First-principles data

crystal & symmetry & theory & spectral reflectance R(λ) at 450 nm [%] & spectral reflectance R(λ) at 550 nm [%] & spectral reflectance R(λ) at 633 nm [%] & spectral reflectance R(λ) at 650 nm [%] \\
\hline
GaRuCoMn & #216 & r2SCAN & 53 & 53 & 55 & 54 \\
Cu$_{6}$HfSi$_{2}$ & #123 & r2SCAN & 50 & 47 & 57 & 60 \\
Zn$_{7}$Pd$_{2}$Ca$_{3}$ & #166 & r2SCAN & 61 & 73 & 77 & 77 \\
Au$_{6}$Ag$_{6}$Ca & #71 & r2SCAN & 50 & 73 & 81 & 81 \\
SnCu$_{5}$As & #123 & r2SCAN & 44 & 48 & 46 & 47 \\
AlAu$_{4}$Mg$_{2}$La & #166 & r2SCAN & 70 & 62 & 65 & 65 \\
Zr$_{4}$ON & #15 & r2SCAN & 51 & 52 & 53 & 53 \\
LaO & #176 & r²SCAN+rVV10 & 25 & 44 & 49 & 49 \\
PtIrCaGe$_{2}$ & #119 & r2SCAN & 44 & 48 & 54 & 55 \\
Ir$_{5}$NiS$_{8}$ & #216 & r2SCAN & 45 & 35 & 33 & 32 \\
AuAg$_{2}$Cu$_{2}$Pd$_{2}$ & #12 & r2SCAN & 54 & 59 & 63 & 64 \\
Sn$_{3}$Pd$_{4}$CaBa$_{2}$ & #115 & r2SCAN & 40 & 45 & 55 & 56 \\
In & #64 & r2SCAN & 74 & 77 & 72 & 69 \\
SnBiSe$_{3}$ & #11 & r²SCAN+rVV10 & 45 & 39 & 37 & 37 \\
AuPt$_{3}$La$_{2}$Ge$_{4}$ & #115 & r2SCAN & 46 & 45 & 49 & 49 \\
Ga$_{9}$Ru$_{2}$Ba & #191 & r2SCAN & 56 & 52 & 57 & 57 \\
GaCd$_{2}$Pd & #194 & r2SCAN & 64 & 66 & 64 & 64 \\
GaPt$_{4}$Pd$_{4}$ & #139 & r2SCAN & 65 & 69 & 72 & 73 \\
PdAg5Au4 & P4/mmm & r2SCAN & 47 & 75 & 81 & 82 \\
Th6C3N2H & C2/m & r2SCAN & 32 & 33 & 33 & 34 \\
AlNi$_{2}$Y$_{6}$ & #71 & r2SCAN & 50 & 53 & 57 & 57 \\
AlGa$_{2}$Zn$_{9}$ & #123 & r2SCAN & 83 & 77 & 88 & 90 \\
ZnMg$_{2}$La$_{3}$ & #123 & r2SCAN & 61 & 58 & 60 & 60 \\
Au$_{4}$RhCa$_{5}$ & #123 & r2SCAN & 47 & 54 & 64 & 66 \\